CdCa2O3 [P-3m1, No. 164]
functional: r²SCAN
conventional cell volume: 81.64 Å³
number of formula units Z: 1

ZnCd3S4 [P3m1, No. 156]
functional: DFT-LDA
conventional cell volume: 183.3 Å³
number of formula units Z: 1

ZnCdMgTe3 [Imm2, No. 44]
functional: OFR2
conventional cell volume: 378.4 Å³
number of formula units Z: 2
volume per atom: 31.53 Å³

In3AlNPAs2 [Amm2, No. 38]
functional: GGA-PBEsol
conventional cell volume: 355.3 Å³
number of atoms in the cell: 16
volume per atom: 22.21 Å³

ScO2 [C2/m]
functional: GGA-PBEsol
conventional cell volume: 124.6 Å³
number of formula units Z: 4

CrSb2 [Pnnm]
functional: vdW-DF2
conventional cell volume (Z = 2): 156.7 Å³

Nb3Se [Pm-3n]
functional: PET-OMAD-S (machine-learned potential)
conventional cell volume: 133.0 Å³
number of atoms in the cell: 8

cubic Laves phase Pt2Nd
functional: revTPSS
conventional cell volume (24 atoms): 456.5 Å³

UNa2F6 [P-1, No. 2]
functional: r2SCAN+U
conventional cell volume (Z = 2): 231.3 Å³

Ru2B3C [Fmm2, No. 42]
functional: DFT-LDA
conventional cell volume: 410.2 Å³
number of atoms in the cell: 48

Al2TaTi [P2/m, No. 10]
functional: GGA-PBEsol
conventional cell volume (Z = 1): 66.18 Å³
volume per atom: 16.54 Å³

HfSi2O6 [C2]
functional: GGA-PBEsol
conventional cell volume (18 atoms): 279.6 Å³